DFT results

formula & symmetry & system & method & ΔHf [eV atom⁻¹] & expt. \\
\hline
HgRbCsTe & P-43m, No. 215 & - & r2SCAN & -0.9 & - \\
Pd2Ra3S & Cmmm, No. 65 & - & r2SCAN & -1.0 & - \\
CaO2 & C2/c, No. 15 & - & r2SCAN & -2.2 & CaO2 (CaC2 type, I4/mmm): formation enthalpy -157.5 kcal/mol, or -2.277 eV/atom (298 K) \\
MoCdN2 & P6_3mc, No. 186 & - & BLYP & -0.3 & - \\
ordered LaAl1.5Ga0.5 & Pmm2, No. 25 & - & OFR2 & -0.6 & - \\
TaS2 & P63mc & - & optB86b-vdW & -1.1 & TaS2 (hexagonal): formation enthalpy -354 kJ/mol (298 K) \\
ordered Hf0.5Zr0.5Ge & P2_1/m, No. 11 & 4 + 4 superlattice & r2SCAN & -0.8 & - \\
AuCaSi2 & P2_1/m, No. 11 & - & r2SCAN & -0.5 & - \\
TlSbS2 & R-3m & - & r²SCAN+rVV10 & -0.4 & - \\
AgLuSe2 & P2_12_12_1, No. 19 & - & r2SCAN & -1.4 & - \\
Mo2PuAgO8 & I-4, No. 82 & - & r2SCAN & -2.3 & - \\
cubic CaZrO3 & Pm-3m & - & HSE06 & -3.2 & CaZrO3 (perovskite, Pnma): formation enthalpy -1766.9 kJ/mol, or -3.6625 eV/atom (298.15 K) \\